Calculated properties

Ba2Ga (I4/mmm); isotropic Eliashberg theory in r2SCAN; r2SCAN superconducting transition temperature from isotropic Eliashberg theory including any spin-orbit correction: 0.2 K
TaWB2 (I-4m2), spin-orbit: if heavy; Eliashberg theory (on r2SCAN's linear response, with PBEsol's spin-orbit correction); r2SCAN superconducting transition temperature from isotropic Eliashberg theory including any spin-orbit correction: 0.7 K; superconducting transition temperature from anisotropic Eliashberg theory in r2SCAN, including any correction for spin-orbit coupling: 0.8 K; electron-phonon coupling parameter λ_el-ph: 0.42; ω_log: 27.1 meV; linear specific heat coefficient γ_el (r2SCAN, incl. any SOC correction): 3.86 mJ/(mol K²); clean-limit λ_L (r2SCAN, SOC-corrected where applicable): 48 nm
Sc3Ni4Si4 (Immm); isotropic Eliashberg theory in r2SCAN; r2SCAN superconducting transition temperature from isotropic Eliashberg theory including any spin-orbit correction: 0.0 K
Ti4MoC5 (I4/m), spin-orbit: if heavy; isotropic Eliashberg theory in r2SCAN; r2SCAN superconducting transition temperature from isotropic Eliashberg theory including any spin-orbit correction: 5.8 K
CrB-type SrSi (Cmcm); isotropic Eliashberg theory in r2SCAN; r2SCAN superconducting transition temperature from isotropic Eliashberg theory including any spin-orbit correction: 0.0 K
TiPt5Zn2 (P4/mmm), spin-orbit: if heavy; Eliashberg theory (on r2SCAN's linear response, with PBEsol's spin-orbit correction); r2SCAN superconducting transition temperature from isotropic Eliashberg theory including any spin-orbit correction: 0.0 K; superconducting transition temperature from anisotropic Eliashberg theory in r2SCAN, including any correction for spin-orbit coupling: 0.0 K; EPC constant λ (r2SCAN, SOC-corrected where applicable): 0.24; r2SCAN logarithmically averaged phonon energy ħω_log, with the spin-orbit coupling correction if any: 10.4 meV; linear specific heat coefficient γ_el (r2SCAN, incl. any SOC correction): 5.14 mJ/(mol K²); product λ⟨ω²⟩ of EPC constant and mean square phonon frequency: 42 meV²
ScZrN2 (R-3m), spin-orbit: if heavy; isotropic Eliashberg theory in r2SCAN; r2SCAN superconducting transition temperature from isotropic Eliashberg theory including any spin-orbit correction: 4.3 K